First-principles data

With r2SCAN with HSE06 band edges, we obtain for nickel-site iron in Ni₂Sc₂O₇ in Fd3̄m, No. 227 (Δμ from equilibrium with the host's decomposition products) (remark: further charges may be stable) a formation energy with Fermi level in mid gap of -0.01 eV. With r2SCAN with HSE06 band edges, we obtain for phosphorus-site oxygen in chalcopyrite CdGeP₂ (growth conditions giving the lowest defect formation energy) a formation energy with Fermi level in mid gap of 2.01 eV.